Simulation summary

We ran r2SCAN+SOC on positive charge carriers (holes) in Ag2TiF6 (silver hexafluorotitanate) (P4_2/mnm, no. 136) (remark: The holes are so heavy that they may hop rather than move in bands, which the calculation assumes) and found that its Seebeck coefficient at 300 K (doping 1e+18 per cm³) is 796 μV/K, its Seebeck coefficient at 300 K (doping 1e+19 per cm³) is 597 μV/K, its Seebeck coefficient at 300 K (doping 1e+20 per cm³) is 399 μV/K and its Seebeck coefficient at 300 K (doping 1e+21 per cm³) is 204 μV/K.
When a Pr_Ca center in Ca3Al2Si3O12 (Ia-3d, no. 230) (in the growth that favours it most) is calculated with r2SCAN with HSE06 band edges, the formation energy with Fermi level in mid gap is -0.26 eV.
We ran PET-MAD-S 1.6 (machine-learned potential) on MoTi3S6Se2 (C2/m) and found that its volume is 20 Å³ per atom.
We ran r2SCAN+rVV10 on KPbScCl6 (P-31c, no. 163) and found that its distance to the next valence band is 0.00 eV.
When ordered In0.6Al0.4As (R3m, no. 160) (+1.5% uniaxial strain along [0001]) is calculated with PBEsol, the lowest optical phonon at the zone centre (negative if imaginary) is 33.34 cm⁻¹.
We ran HSE06 on the O_S–Ta_Mo complex in 2H-molybdenum disulphide (P6_3/mmc, no. 194) (remark: shallow levels aren't counted) and found that its only stable charge is -1 e.
When Fd-3m Ge(100) on Pnma SrHfO3(010) is calculated with r2SCAN+rVV10, the work of separation is 1.16 J/m², the shortest distance across is 1.97 Å and the interface dipole is 3.59 eV.
We ran r2SCAN on PdPtCu2 (P4/mmm, no. 123) and found that its interband ε2 (0.5 eV) is 34, its interband ε2 (0.75 eV) is 37, its interband ε2 (1 eV) is 33, its interband ε2 (1.25 eV) is 26, its interband ε2 (1.5 eV) is 22 and its interband ε2 (2 eV) is 17.
When IrSbSi22O48 (C2/m) is calculated with r2SCAN0, the calculated band gap is 5.5 eV.
When BaFe8As4 (I4/m, no. 87) is calculated with r2SCAN, the formation energy is -0.3 eV per atom.
When C11H9BrN4S (Pc, no. 7) is calculated with r2SCAN+rVV10, the electrons per atom (filled shells, C 2p) is 2.7, the band centre from the valence band top (filled shells, C 2p) is -5.23 eV, the electrons per atom (filled shells, H 1s) is 0.7, the band centre from the valence band top (filled shells, H 1s) is -5.77 eV, the electrons per atom (filled shells, N 2p) is 3.3 and the band centre from the valence band top (filled shells, N 2p) is -4.47 eV.
When Cu on Ga's site in Cu2GaAlSe4 (I-42m) (in the growth that favours it most) is calculated with r2SCAN with HSE06 band edges (remark: further charges may be stable), the formation energy with Fermi level in mid gap is 0.10 eV.
When CsH (100) (Fm-3m) deposited on 6H SiC (10-10) is calculated with r2SCAN+rVV10, the shortest distance across is 1.54 Å and the interface dipole is -2.55 eV.
When Y2P (P4/nmm, no. 129) is calculated with rMS-RPBEl, the formation energy is -1.0 eV per atom.
When Ba5Sb2O2 (P4/mmm) is calculated with r2SCAN+rVV10 (remark: without LO-TO splitting), the highest zone-center phonon frequency is 359 cm⁻¹.
When Fr2CoSiO4 (Cmc2_1, no. 36) is calculated with HSE06, the sizes of the largest moments within atomic spheres (Co) is 2.49 μB.
We ran r2SCAN shifted to the HSE06 gap on GeO2 (I4/m) and found that its refractive index at 589 nm (across c) is 1.79 and its refractive index at 589 nm (along c) is 1.86. In experiments on GeO2 (quartz type, P3121), the refractive index is 1.697 (single crystal, at 589 nm, in the basal plane) and the refractive index is 1.724 (single crystal, at 589 nm, along c).
When ordered K2Na0.5Li0.5BP2 (Cm, no. 8) (at 2 GPa) is calculated with r2SCAN, the mean electron effective mass is 0.93 electron masses.
We ran vdW-DF on LaCdPTe (R-3m, no. 166) and found that its volume is 33 Å³ per atom.
When D022 tantalum trialuminide (-1.5% biaxial strain in the (100) plane) is calculated with PBEsol, the calculated band gap is 0.0 eV. As measured, unstrained TaAl3 (I4/mmm) has a band gap of 0 eV (metallic, no gap).
We ran MACE-MPA-0 (machine-learned potential) on LiNbO3-type ZnPbO3 (R3c) and found that its formation energy is -1.2 eV per atom.
We ran PBEsol on Cd3In2GaP3Se3 (Cm, no. 8) and found that its formation energy is -0.4 eV per atom.
When Ca2ZnO3 (Immm, no. 71) (on the lattice of Sr2ZnO3) is calculated with SevenNet-l3i5 (machine-learned potential), the lowest optical phonon at the zone centre (negative if imaginary) is -148.1 cm⁻¹.
When HfZr3Si8 (Pmm2) (partner: SrTiO3(001)) is calculated with r2SCAN+rVV10, the work of adhesion to SrTiO3(001) by r2SCAN+rVV10 is 2.58 J/m².